Computed values

1. CuFeO3 (R-3): DFT (r2SCAN) density ρ 5.76 g/cm^3, energy above the convex hull of competing phases 27 meV atom⁻¹, cohesion energy 4.55 eV atom⁻¹
2. La₂CaSrTe₄ (P2/m): r²SCAN+rVV10 formation energy per atom -1.87 eV atom⁻¹
3. CaAl2SiO4(OH)4 (I41/a): DFT (r2SCAN) heat capacity per unit mass at constant volume and 298 K 0.907 J/g·K
4. TiOF (Pmn2₁): DFT (r2SCAN) formation energy per atom -3.35 eV atom⁻¹
5. Na2TlInBr4 (P2/m): N12 (remark: doubtful) electron effective mass m* 0.59 m0
6. SnNa₂O₃(101) slab (C2/c), terminated by O over Na₂SnO: DFT (r2SCAN) displacement of surface oxygen atoms away from the middle of the slab 0.02 angstrom
7. ScKH₂As₂O₈ (C2/c), mobile electrons: r²SCAN + spin-orbit coupling maximum power factor per unit relaxation time (PF/τ) at 300 K 3.1 ×10¹⁰ W/(m K² s), maximum power factor per unit relaxation time (PF/τ) at 600 K 8.0 ×10¹⁰ W/(m K² s), maximum power factor per unit relaxation time (PF/τ) at 900 K 13 ×10¹⁰ W/(m K² s)
8. GaCo₂Ge (Fm3̄m), under uniaxial strain of +1.5% in the [111] direction: WC DOS within ~0.2 eV of EF 0.401 states/eV per atom, average Fermi velocity 4.667 10⁵ m/s, spin polarization P close to the Fermi level 31.50 %, maximum local spin moment 0.606 μB, magneto-crystalline anisotropy energy per atom (positive values indicate an easy axis) -0.004 meV atom⁻¹, magnetocrystalline anisotropy energy per unit volume (positive values favor an easy axis) -0.057 MJ/m³
9. In₃PBi₂ (P4/mmm): r²SCAN+rVV10 DOS within ~0.2 eV of EF 0.492 states/eV per atom
10. ZnBe₃Ta₂(101̄3) slab (P6₃/mmc): r²SCAN+rVV10 surface energy σ 2.98 J m⁻²
11. PuKRb₂Cl₆ (P2₁/c): r²SCAN+rVV10 Pu spin moment magnitude (with SOC) 4.55 μB, total spin moment M_spin with spin–orbit coupling (SOC) 4.86 μB per formula unit
12. Al₂Ag₂Ca (P4/nmm): DFT (r2SCAN) calcium electric field gradient (Vzz) 0.99 ×10²¹ V/m², (Vxx − Vyy)/Vzz at the Ca site 0.00, Ca quadrupolar coupling magnitude 0.974 MHz, max. NQR freq. (Ca) 0.209 MHz
13. Fm-3m ZrN(100) on P42/mnm MoO2(001), fit 3: r²SCAN+rVV10 separation work 2.15 J m⁻², d_min (film–substrate) 1.98 angstrom, work function difference (film minus the substrate) -2.11 eV
14. La4SiSeS2 (P2/m): r²SCAN+rVV10 (remark: metallic, and in good metals electrons carry most of the heat) κe at 300 K (Wiedemann–Franz, r2SCAN) 28 W/mK, B/G 1.79, longitudinal speed of sound 4.87 km s⁻¹, shear sound velocity 2.76 km s⁻¹, average elastic wave velocity vm 3.07 km s⁻¹, T_Debye 303 K, minimum lattice thermal conductivity 0.64 W/mK
15. Pd₁₆Se₇ (I4̄3m): DFT (r2SCAN) average Bader charge of Pd 0.07 e, average Bader charge of Se -0.16 e
16. VAgLiF₆ (P312): DFT (PBEsol) formation energy per atom -2.43 eV atom⁻¹